Computed values

Calculations on orthorhombic Li<sub>3</sub>AlSiO<sub>5</sub> (Pna2<sub>1</sub>) (at 600 K) with r2SCAN yield a frequency below which heat is carried (50%) of 92 cm-1 and a frequency below which heat is carried (90%) of 228 cm-1.